Computed values

Crystal	Space group	Method	Result
Mg6Pd5As	Immm, No. 71	r2SCAN meta-GGA	minimum Mg–Pd interatomic distance 2.70 Å; minimum Mg–As interatomic distance 2.78 Å
WNi5Pt6	Immm, No. 71	r2SCAN meta-GGA	minimum Ni–Pt interatomic distance 2.61 Å; minimum W–Ni interatomic distance 2.65 Å
Ni5Pt2Cu	I4/mmm, No. 139	r2SCAN meta-GGA	minimum Ni–Cu interatomic distance 2.46 Å; first-neighbor distance r(Ni–Ni) 2.46 Å; minimum Ni–Pt interatomic distance 2.61 Å
BaSr2Zn2Ga2	R-3m	r2SCAN+rVV10	minimum Zn–Ga interatomic distance 2.57 Å; minimum Sr–Ga interatomic distance 3.28 Å; minimum Ba–Zn interatomic distance 3.57 Å
Ca9Ga10Nb2Si6O42	P1	r2SCAN meta-GGA	minimum Si–O interatomic distance 1.60 Å; minimum Ga–O interatomic distance 1.81 Å; minimum Nb–O interatomic distance 1.96 Å; minimum Ca–O interatomic distance 2.27 Å
SmCuPb	P63mc, No. 186	r2SCAN meta-GGA	minimum Cu–Pb interatomic distance 2.76 Å; minimum Sm–Cu interatomic distance 2.98 Å
Li3Ce2MnS6	C2/m, No. 12	r2SCAN meta-GGA	minimum Li–S interatomic distance 2.63 Å; minimum Mn–S interatomic distance 2.65 Å; minimum Ce–S interatomic distance 2.76 Å
(NO2)2(S3O10)	Cc, No. 9	r2SCAN+rVV10	minimum N–O interatomic distance 1.11 Å; minimum S–O interatomic distance 1.42 Å
Ca6GaAl	I4/mmm, No. 139	r2SCAN meta-GGA	minimum Ca–Al interatomic distance 3.20 Å; minimum Ca–Ga interatomic distance 3.20 Å; first-neighbor distance r(Ca–Ca) 3.57 Å
VWN	P4/nmm, No. 129	r2SCAN meta-GGA	minimum V–N interatomic distance 2.06 Å; minimum W–N interatomic distance 2.06 Å
Sc2NiPt3Si4	P-4m2, No. 115	r2SCAN meta-GGA	minimum Pt–Si interatomic distance 2.36 Å; minimum Ni–Si interatomic distance 2.40 Å; minimum Sc–Si interatomic distance 2.90 Å
Y2CoRu3Si4	P-4m2	r2SCAN meta-GGA	minimum Co–Si interatomic distance 2.34 Å; minimum Ru–Si interatomic distance 2.34 Å; minimum Y–Co interatomic distance 3.15 Å